Task: estimate the HSE06 result for Cs3NpO2Cl4 (C2/c).
Answer: ε_inf 2.60, n 1.61, birefringence 0.026, reflectance R (hν < E_g) 0.055 and optical polarizability 26.0 Å³ per formula unit